DFT results

1. Sc₃InAlN₅ (space group #107): PET-OMat-S (machine-learned potential) cell volume 227.3 Å³, number of atoms in the cell 20, volume per atom 11.36 Å³